At the r2SCAN meta-GGA level, CaRhZnGe2 [I-4m2] shows a real part of the dielectric constant at a wavelength of 633 nm of 2.4 and an imaginary part of the dielectric function at 633 nm of 8.3.

According to r2SCAN meta-GGA, Nd3Si2O8Cl [Pnma] (at 300 K) has a frequency at 50% cumulative lattice thermal conductivity for 100 nm grains of 68 cm-1 and a frequency at 90% cumulative lattice thermal conductivity for 100 nm grains of 189 cm-1.

According to r2SCAN meta-GGA, tetragonal HfTi2Ag [P4/mmm] has a mean Bader basin volume V_Bader of Ti of 14.7 Å3 and a mean Bader basin volume V_Bader of Ag of 22.9 Å3.

According to r2SCAN meta-GGA, Bi2IrO6 [P42/mnm] has a bismuth electric field gradient (Vzz) of 13.2 ×10²¹ V/m², an EFG asymmetry parameter η at the Bi site of 0.99, a magnitude of the Bi quadrupole coupling constant of 135 MHz and a maximum bismuth nuclear quadrupole resonance (NQR) frequency of 20.5 MHz.

According to r2SCAN+rVV10, monoclinic AgZnInSe3 [Cm] has a volume per atom of 26 Å3/atom.

At the HSE06+D3 level, monoclinic C7H8N4Te [P2_1] (biaxial ε∥ = -1%, (010) plane) shows a cell parameter a of 4.492 Å, a lattice constant b of 5.737 Å, a unit-cell edge length c of 17.29 Å, a ρ of 2.057 g cm⁻³, a mean nearest-neighbour distance of 1.207 Å and a smallest first-neighbour distance of carbon of 1.080 Å.

According to r2SCAN meta-GGA, orthorhombic Y5Ga2Sb2 (100) [Cmce] has an E_surf of 0.7 J m⁻².

At the r2SCAN meta-GGA level, tetragonal VRh4Zn2Ge [P4/mmm] shows a density of states at the Fermi energy of 0.28 per eV per atom.

At the r2SCAN meta-GGA level, the 119Sn Mössbauer spectrum of ZnMnSnO4 [P4122] shows an isomer shift (IS) at the Sn site relative to CaSnO3 or SnO2 of 0.25 mm/s, a quadrupole splitting (QS) at the Sn site of 0.40 mm/s, a tin electric field gradient (Vzz) of -4.50 ×10²¹ V/m² and an EFG asymmetry parameter η at the Sn site of 0.67.

According to r2SCAN meta-GGA, monoclinic La6Ag3Al [P2_1/m] has a shortest La–Ag distance of 3.01 Å, a shortest La–Al distance of 3.18 Å and a minimum La–La interatomic distance of 3.25 Å.

At the r2SCAN meta-GGA level, tetragonal Cr2NiRh5 [I4/mmm] shows a compression modulus of 211 GPa.

According to r2SCAN meta-GGA, orthorhombic HfZr2P [Cmcm] has a L* value of 78, a CIELAB a* of 0.00, a CIELAB b* of 4 and a colour coordinate C* (CIELAB) of 4.

According to WC, tetragonal Cu3Ni [I4/mmm] (fixed Cu3Al cell) has a magnetic moment of 0.0 μB/atom.

According to DFT (PBEsol), trigonal Mg5ZnO6 [P-3m1] (P = 20 GPa) has a volume per atom of 9 Å3/atom.

At the r2SCAN meta-GGA level, Ca2Ag2In3 [C2/m] shows a shortest Ag–In distance of 2.81 Å and a shortest Ca–Ag distance of 3.15 Å.

According to GW (G0W0@r2SCAN), monoclinic indium(III) sulfide [Cc] has a calculated band gap of 2.5 eV. Experimentally, In2S3 (β, I41/amd) has a band gap of 2.0 eV (direct).

At the r2SCAN meta-GGA level, Ag3VO4 [P212121] shows a magnetic moment of 0.0 μB/atom.

At the r2SCAN meta-GGA level, TbCl2F [C2/c] shows a compression modulus of 64 GPa.

According to r2SCAN meta-GGA, rhombohedral Sc4RhCu2In [R-3m] has an unscreened intraband plasma energy of 4.17 eV, a smallest principal value of unscreened ħω_p of 3.70 eV, a position of the lowest plasmon resonance of 12.85 eV, a LSPR quality factor −ε′/ε″ (λ = 633 nm) of 0.02, a solar absorptance αs (opaque) of 44 % and a T_lum (film thickness 10 nm) of 38 %.

At the r2SCAN meta-GGA level, tetragonal Pd12Sn3Sb [P4/mmm] shows a shortest Pd–Sn distance of 2.81 Å, a minimum Pd–Pd interatomic distance of 2.82 Å and a shortest Pd–Sb distance of 2.83 Å.

According to r2SCAN+U, monoclinic MgMnV2O6 [Cm] has a VB1–VB2 splitting in the spin channel of the VBM of 0.08 eV.

At the r2SCAN meta-GGA level, TiPd15Sn4 [P4/mmm] shows a titanium electric field gradient (Vzz) of 0.61 ×10²¹ V/m², an EFG asymmetry parameter η at the Ti site of 0.00, a magnitude of the Ti quadrupole coupling constant of 3.62 MHz and a maximum titanium nuclear quadrupole resonance (NQR) frequency of 0.776 MHz.

According to r2SCAN meta-GGA, Sr2MgPd4Zn3 [P-4m2] has an ε″ (interband, 0.5 eV) of 71, an ε″ (interband, 0.75 eV) of 59, an ε″ (interband, 1 eV) of 45, an ε″ (interband, 1.25 eV) of 26, an ε″ (interband, 1.5 eV) of 19 and an ε″ (interband, 2 eV) of 12.

According to r2SCAN+rVV10, Mg(SH)I [P63mc] has a volume per atom of 23 Å3/atom.